Simulation summary

monoclinic Nb4Pd (space group C2/m, no. 12) by r2SCAN -> unscreened free-electron (Drude) plasma energy 4.78 eV, lowest of the three principal unscreened plasma energies 4.45 eV, lowest plasmon energy ħω_pl 12.47 eV, quasi-static Q_LSPR (−ε1/ε2) at 633 nm 0.42, solar absorptance αs (opaque) 30 %, daylight transmittance of a 10 nm film 15 %
low-temperature Mn4Al11, double counting: fixed, bands: pbesol, kelvin: 600 by PBEsol+DMFT at 600 K with a fixed double counting, paramagnetic -> paramagnetic DMFT band gap 0.0 eV, effective mass enhancement from dynamical mean-field theory 2.98, Sommerfeld constant per formula unit calculated within DMFT 77.9 mJ/(mol K²), largest PM-state long-lived site magnetic moment along one axis calculated with DMFT 1.50 μB, largest unscreened (instantaneous) local moment along one axis within DMFT 2.38 μB
orthorhombic Fe3Ni3Al2 (space group Pmmm, no. 47) by r2SCAN -> Fe 3d partial density of states at the Fermi level per eV per Fe atom 0.70, Ni 3d partial density of states at the Fermi level per eV per Ni atom 0.70, Al 3p partial density of states at the Fermi level per eV per Al atom 0.24
Ta2VC2, thin (11-20)-oriented layer, around 9 Å in thickness, indices relative to the ordered structure's axes by r2SCAN -> WF 3.55 eV
tetragonal Cu12Zn3Si (space group P4/mmm, no. 123) by r2SCAN -> width of the energy range where the principal components of Re ε differ in sign 0.00 eV, average interband dielectric loss factor ε″ over the 800–2500 nm band 25
monoclinic Li2Tl3AgIn6Se12 (space group Cm, no. 8) by HSE06 -> bandgap calculated with spin–orbit coupling (SOC) 1.04 eV
monoclinic CsLiTeBr4Cl2 (space group C2, no. 5) by evGW0@r2SCAN -> theoretical energy band gap 4.74 eV
tetragonal ZrTiAu8 (space group P4/m, no. 83) by HSE06 -> lowest q = 0 optical phonon frequency ν_opt (minus sign if imaginary) 53.93 cm⁻¹
hexagonal Zr3Co2Ga4 (space group P-6, no. 174) by r2SCAN -> relative change in magnetic moment per unit volumetric strain, (dM/M)/(dV/V) 3.18, bulk modulus (K) 139 GPa
Sc3MgHf2 (space group P4/mmm) by r2SCAN -> shear modulus of elasticity 36.5 GPa, Young's modulus of elasticity 92.0 GPa, Poisson's ratio ν 0.26, ρ 6.10 g cm⁻³, bulk modulus (K) 64.2 GPa, universal anisotropy index A^U 1.1
CsGeAs (space group P3m1) by PET-OMat-S (machine-learned potential) -> volume per atom 32.5 Å3/atom
Mo7Si3 (space group I4/mmm) by r2SCAN -> E_form -0.03 eV atom⁻¹